At the DFT (PBE) level, chalcopyrite copper gallium disulfide in I-42d shows a highest phonon at Γ with LO-TO splitting of 365 cm⁻¹.

According to HSE06+D3, 3C-silicon carbide in F-43m has a highest phonon at Γ with LO-TO splitting of 1018 cm⁻¹ and a LO phonon at Γ of 1018 cm⁻¹. Experimentally, it has a zone-centre LO phonon of 972 cm⁻¹ (cubic).

At the PBE0 level, C in Fd-3m shows a highest phonon at Γ with LO-TO splitting of 1375 cm⁻¹. Measurements on it find a zone-centre LO phonon of 1330 cm⁻¹ (diamond).

According to r2SCAN meta-GGA, monoclinic Ga2S3 in Cc has a highest phonon at Γ with LO-TO splitting of 431 cm⁻¹. When Ga2S3 (γ, F-43m) is measured, the zone-centre LO phonon is 10.8 THz (298 K, infrared reflectivity).

According to B3LYP, ilmenite nickel(II) titanate has a highest phonon at Γ with LO-TO splitting of 773 cm⁻¹.

At the revPBE level, double perovskite barium magnesium tungstate in Fm-3m shows a highest phonon at Γ with LO-TO splitting of 765 cm⁻¹.

At the revPBE level, rock-salt lithium hydride shows a highest phonon at Γ with LO-TO splitting of 1066 cm⁻¹ and a LO phonon at Γ of 1066 cm⁻¹. In the lab, LiH (Fm-3m) shows a zone-centre LO phonon of 1120 cm⁻¹ (natural Li, infrared reflectivity).

At the HSE06+D3 level, chalcopyrite silver thiogallate shows a highest phonon at Γ with LO-TO splitting of 413 cm⁻¹.

At the PBE+U level, wakefieldite (yttrium orthovanadate) shows a highest phonon at Γ with LO-TO splitting of 928 cm⁻¹.